Simulation summary

With r²SCAN, we obtain for NbPd2Pt3 in No. 11 an electric field gradient Vzz at Nb of 3.60 ×10²¹ V/m², an EFG asymmetry parameter η at the Nb site of 0.09, a magnitude of the Nb quadrupole coupling constant of 27.8 MHz and a highest Nb NQR frequency of 4.63 MHz.
With r²SCAN, we obtain for barite-type BaO4Se an electric field gradient Vzz at Ba of 7.21 ×10²¹ V/m², an EFG asymmetry parameter η at the Ba site of 0.88, a magnitude of the Ba quadrupole coupling constant of 41.1 MHz, a highest Ba NQR frequency of 23.0 MHz, an electric field gradient Vzz at Se of -1.06 ×10²¹ V/m² and an EFG asymmetry parameter η at the Se site of 0.43.
Calculations on As6IrNi in No. 12 with r²SCAN yield an electric field gradient Vzz at Ni of 1.90 ×10²¹ V/m², an EFG asymmetry parameter η at the Ni site of 0.78, a magnitude of the Ni quadrupole coupling constant of 7.43 MHz and a highest Ni NQR frequency of 4.08 MHz.
Calculations on Au2Mg in No. 63 with r²SCAN yield an electric field gradient Vzz at Mg of 0.15 ×10²¹ V/m², an EFG asymmetry parameter η at the Mg site of 0.02, a magnitude of the Mg quadrupole coupling constant of 0.727 MHz and a highest Mg NQR frequency of 0.218 MHz.
With r2SCAN+rVV10, we obtain for Cl5CsSrZn in No. 15 an electric field gradient Vzz at Cs of 7.45 ×10²¹ V/m², an EFG asymmetry parameter η at the Cs site of 0.77, a magnitude of the Cs quadrupole coupling constant of 0.618 MHz, a highest Cs NQR frequency of 0.124 MHz, an electric field gradient Vzz at Sr of -7.62 ×10²¹ V/m² and an EFG asymmetry parameter η at the Sr site of 0.44.
Calculations on CrGaO6Pt in No. 102 with r²SCAN yield an electric field gradient Vzz at Ga of 2.49 ×10²¹ V/m², an EFG asymmetry parameter η at the Ga site of 0.53, a magnitude of the Ga quadrupole coupling constant of 10.3 MHz, a highest Ga NQR frequency of 5.37 MHz, an electric field gradient Vzz at Cr of -6.45 ×10²¹ V/m² and an EFG asymmetry parameter η at the Cr site of 0.58.
With r²SCAN, we obtain for Ag3AsCa3P2 in No. 189 an electric field gradient Vzz at As of 8.83 ×10²¹ V/m², an EFG asymmetry parameter η at the As site of 0.00, a magnitude of the As quadrupole coupling constant of 66.4 MHz, a highest As NQR frequency of 33.2 MHz, an electric field gradient Vzz at P of -5.16 ×10²¹ V/m² and an EFG asymmetry parameter η at the P site of 0.00.
Calculations on Cl6Mg2Pb in No. 162 with r2SCAN+rVV10 yield an electric field gradient Vzz at Cl of -7.11 ×10²¹ V/m², an EFG asymmetry parameter η at the Cl site of 0.58, a magnitude of the Cl quadrupole coupling constant of 14.0 MHz and a highest Cl NQR frequency of 7.40 MHz.
Calculations on Se3Th in No. 11 with r2SCAN+rVV10 yield an electric field gradient Vzz at Th of 12.2 ×10²¹ V/m², an EFG asymmetry parameter η at the Th site of 0.42, a magnitude of the Th quadrupole coupling constant of 920 MHz and a highest Th NQR frequency of 267 MHz.
With r2SCAN+U, we obtain for Ag2B2MnO6 in No. 148 an electric field gradient Vzz at B of 2.78 ×10²¹ V/m², an EFG asymmetry parameter η at the B site of 0.00, a magnitude of the B quadrupole coupling constant of 2.73 MHz, a highest B NQR frequency of 1.37 MHz, an electric field gradient Vzz at O of -8.03 ×10²¹ V/m² and an EFG asymmetry parameter η at the O site of 0.77.
With r²SCAN, we obtain for Y4GaAsSe2 in P2/m an electric field gradient Vzz at Ga of 7.15 ×10²¹ V/m², an EFG asymmetry parameter η at the Ga site of 0.11, a magnitude of the Ga quadrupole coupling constant of 29.6 MHz, a highest Ga NQR frequency of 14.8 MHz, an electric field gradient Vzz at As of 2.07 ×10²¹ V/m² and an EFG asymmetry parameter η at the As site of 0.32.
Calculations on Rh3Sr4Zn in No. 25 with r²SCAN yield an electric field gradient Vzz at Zn of -7.44 ×10²¹ V/m², an EFG asymmetry parameter η at the Zn site of 0.45, a magnitude of the Zn quadrupole coupling constant of 21.9 MHz and a highest Zn NQR frequency of 6.35 MHz.
Calculations on GeRhTe in No. 61 with r²SCAN yield an electric field gradient Vzz at Te of 6.60 ×10²¹ V/m² and an EFG asymmetry parameter η at the Te site of 0.78.
Calculations on AuFeNi2 in No. 47 with r²SCAN yield an electric field gradient Vzz at Fe of -2.28 ×10²¹ V/m², an EFG asymmetry parameter η at the Fe site of 0.63, an electric field gradient Vzz at Ni of 1.76 ×10²¹ V/m², an EFG asymmetry parameter η at the Ni site of 0.38, a magnitude of the Ni quadrupole coupling constant of 6.88 MHz and a highest Ni NQR frequency of 3.52 MHz.
With r2SCAN+U, we obtain for KCaCeBr6 in P-31c an electric field gradient Vzz at K of 0.022 ×10²¹ V/m², an EFG asymmetry parameter η at the K site of 0.00, a magnitude of the K quadrupole coupling constant of 0.032 MHz, a highest K NQR frequency of 0.016 MHz, an electric field gradient Vzz at Ca of 0.125 ×10²¹ V/m² and an EFG asymmetry parameter η at the Ca site of 0.00.
Calculations on GaMnO5Sr2 in No. 69 with r2SCAN+U yield an electric field gradient Vzz at Sr of -6.69 ×10²¹ V/m², an EFG asymmetry parameter η at the Sr site of 0.23, a magnitude of the Sr quadrupole coupling constant of 49.3 MHz, a highest Sr NQR frequency of 8.18 MHz, an electric field gradient Vzz at Mn of 1.25 ×10²¹ V/m² and an EFG asymmetry parameter η at the Mn site of 0.64.
Calculations on MoS4Se4W3 in No. 156 with r2SCAN+rVV10 yield an electric field gradient Vzz at Mo of -5.92 ×10²¹ V/m², an EFG asymmetry parameter η at the Mo site of 0.00, a magnitude of the Mo quadrupole coupling constant of 3.15 MHz and a highest Mo NQR frequency of 0.944 MHz.
Calculations on FePSe in No. 14 with r²SCAN yield an electric field gradient Vzz at Fe of 5.31 ×10²¹ V/m², an EFG asymmetry parameter η at the Fe site of 0.56, an electric field gradient Vzz at P of -9.44 ×10²¹ V/m², an EFG asymmetry parameter η at the P site of 0.95, an electric field gradient Vzz at Se of 12.9 ×10²¹ V/m² and an EFG asymmetry parameter η at the Se site of 0.42.
Calculations on Cu8Ge in No. 139 with r²SCAN yield an electric field gradient Vzz at Ge of -0.64 ×10²¹ V/m², an EFG asymmetry parameter η at the Ge site of 0.00, a magnitude of the Ge quadrupole coupling constant of 3.02 MHz and a highest Ge NQR frequency of 0.503 MHz.
With r²SCAN, we obtain for Ca2FeGa4Ir3 in No. 115 an electric field gradient Vzz at Ca of 1.65 ×10²¹ V/m², an EFG asymmetry parameter η at the Ca site of 0.03, a magnitude of the Ca quadrupole coupling constant of 1.63 MHz, a highest Ca NQR frequency of 0.349 MHz and an EFG asymmetry parameter η at the Fe site of 0.00.
With r²SCAN, we obtain for AlCdLa3S7 in No. 173 an electric field gradient Vzz at La of 8.70 ×10²¹ V/m², an EFG asymmetry parameter η at the La site of 0.92, a magnitude of the La quadrupole coupling constant of 43.3 MHz, a highest La NQR frequency of 8.44 MHz, an electric field gradient Vzz at Cd of 1.26 ×10²¹ V/m² and an EFG asymmetry parameter η at the Cd site of 0.00.
With r2SCAN+rVV10, we obtain for RbSm2Ag3Se5 in Cmcm an electric field gradient Vzz at Rb of 1.84 ×10²¹ V/m², an EFG asymmetry parameter η at the Rb site of 0.23, a magnitude of the Rb quadrupole coupling constant of 5.95 MHz and a highest Rb NQR frequency of 3.00 MHz.
Calculations on BiCa2O6Pd in No. 14 with r²SCAN yield an electric field gradient Vzz at Ca of -2.74 ×10²¹ V/m², an EFG asymmetry parameter η at the Ca site of 0.48, a magnitude of the Ca quadrupole coupling constant of 2.71 MHz, a highest Ca NQR frequency of 0.566 MHz, an electric field gradient Vzz at Bi of -5.92 ×10²¹ V/m² and an EFG asymmetry parameter η at the Bi site of 0.54.
Calculations on AgCaGe2 in No. 62 with r²SCAN yield an electric field gradient Vzz at Ca of -0.50 ×10²¹ V/m², an EFG asymmetry parameter η at the Ca site of 0.38, a magnitude of the Ca quadrupole coupling constant of 0.498 MHz, a highest Ca NQR frequency of 0.105 MHz, an electric field gradient Vzz at Ag of 3.40 ×10²¹ V/m² and an EFG asymmetry parameter η at the Ag site of 0.41.